Calculated properties

Calculations on the gallium arsenide GaAs (space group P6_3/mmc, hexagonal) with M06-SX yield a unit-cell volume (4 atoms) of 74.93 Å³.
With PET-OMat-S (machine-learned potential), we obtain for Nb5Pd intermetallic (space group Cmmm, orthorhombic) a unit-cell volume (Z = 2) of 213.3 Å³.
With DFT (r2SCAN), we obtain for SrPd intermetallic (space group Cmcm, orthorhombic) a unit-cell volume (8 atoms) of 217.1 Å³.
With hybrid DFT (HSE06), we obtain for SrWO4 (space group P4/nbm) a unit-cell volume of 176.9 Å³, a number of atoms in the cell of 12 and a volume per atom of 14.74 Å³.
Calculations on matlockite-type BaClF (space group P4/nmm) with hybrid DFT (HSE06) yield a unit-cell volume (6 atoms) of 141.5 Å³.
With r2SCAN+rVV10, we obtain for C7H2ClF3O2 (space group P2_1/c, monoclinic) a unit-cell volume (Z = 4) of 682.8 Å³.
Calculations on MgYNi2Ga2 intermetallic (space group P-3m1, trigonal) with vdW-DF3-opt2 yield a unit-cell volume of 98.45 Å³ and a number of formula units Z of 1.
Calculations on the calcium tin oxide CaSn4O9 (space group C2, monoclinic) with hybrid DFT (HSE06) yield a unit-cell volume (28 atoms) of 421.6 Å³ and a volume per atom of 15.06 Å³.
Calculations on the copper antimonide CuSb2 (space group Pnnm, orthorhombic) with revTPSS yield a unit-cell volume of 134.6 Å³ and a number of atoms in the cell of 6.
With PET-OMAD-S (machine-learned potential), we obtain for In6AlP5As2 (space group I4mm, tetragonal) a unit-cell volume of 583.6 Å³ and a number of atoms in the cell of 28.
Calculations on the tantalum hafnium vanadium carbide Ta2Hf3VC3 (space group P3m1, trigonal) with PET-OMAD-S (machine-learned potential) yield a unit-cell volume of 128.3 Å³ and a number of atoms in the cell of 9.
With PBE+D3, we obtain for CsCl-type LiPb a unit-cell volume of 44.96 Å³ and a number of formula units Z of 1.
Calculations on the potassium lanthanum selenide KLaSe3 (space group Pmmn, orthorhombic) with r2SCAN+rVV10 yield a unit-cell volume of 297.9 Å³ and a number of atoms in the cell of 10.
Calculations on the samarium oxide Sm2O3 (space group R-3c, rhombohedral) with DFT (r2SCAN) yield a unit-cell volume (hexagonal axes, 30 atoms) of 476.7 Å³.
With DFT (r2SCAN), we obtain for Cu8SiGe (space group P4/m, tetragonal) a unit-cell volume of 118.6 Å³, a number of formula units Z of 1 and a volume per atom of 11.86 Å³.
With DFT-PBEsol, we obtain for Sr6CTeCl6 (space group P4/mmm, tetragonal) a unit-cell volume (Z = 1) of 425.6 Å³ and a volume per atom of 30.40 Å³.
Calculations on the palladium gallium sulfide PdGaS3 (space group Imm2, orthorhombic) with r2SCAN+rVV10 yield a unit-cell volume (20 atoms) of 434.6 Å³ and a volume per atom of 21.73 Å³.
With DFT (r2SCAN), we obtain for LaSe2F (space group C2/m, monoclinic) a unit-cell volume (16 atoms) of 367.0 Å³ and a volume per atom of 22.94 Å³.
Calculations on the gallium sulfide Ga2S3 (space group R-3c, rhombohedral) with DFT (r2SCAN) yield a unit-cell volume (hexagonal axes, Z = 6) of 545.5 Å³ and a volume per atom of 18.18 Å³.
With r2SCAN-L, we obtain for L21 TiCu2In a unit-cell volume of 242.3 Å³ and a number of atoms in the cell of 16.
With DFT (r2SCAN), we obtain for Ni3RhGa3Ge (space group R3) a unit-cell volume (hexagonal axes) of 307.2 Å³ and a number of formula units Z of 3.
With MS1, we obtain for TaTiMo3 intermetallic (space group I4mm, tetragonal) a unit-cell volume of 159.7 Å³ and a number of atoms in the cell of 10.
With DFT (r2SCAN), we obtain for the platinum antimonide Pt2Sb (space group Cmc2_1, orthorhombic) a unit-cell volume of 434.9 Å³ and a number of formula units Z of 8.
With r2SCAN+rVV10, we obtain for K2PuSbS4 (space group P2/m) a unit-cell volume (8 atoms) of 210.2 Å³.
Calculations on AsSI (space group P2_1/m, monoclinic) with PBEsol+D3(BJ) yield a unit-cell volume (Z = 2) of 157.6 Å³ and a volume per atom of 26.26 Å³.
Calculations on the yttrium scandium indium telluride YSc2In3Te6 (space group C2/m, monoclinic) with DFT-PBEsol yield a unit-cell volume (Z = 2) of 721.5 Å³.
Calculations on the sodium sulfide NaS (space group C2/m, monoclinic) with PET-OMAD-S+D3(BJ) (machine-learned potential) yield a unit-cell volume of 155.7 Å³ and a number of atoms in the cell of 8.
With PET-OMAD-S+D3(BJ) (machine-learned potential), we obtain for SrO2 (space group C2/c) a unit-cell volume (12 atoms) of 171.7 Å³.
Calculations on ordered In0.2Ga0.8Sb (space group I-4m2, tetragonal) with revPBE yield a unit-cell volume of 641.4 Å³ and a number of atoms in the cell of 20.
With DFT (LDA), we obtain for the calcium indium bismuth antimonide Ca3In6Bi2Sb (space group C2/m, monoclinic) a unit-cell volume of 618.1 Å³ and a number of formula units Z of 2.
With DFT (LDA), we obtain for the sodium tin molybdenum nitride Na2SnMoN4 (space group I-4, tetragonal) a unit-cell volume (Z = 2) of 238.5 Å³.
Calculations on Pt4GeSi (space group P-6m2) with r2SCAN+rVV10 yield a unit-cell volume (6 atoms) of 90.62 Å³.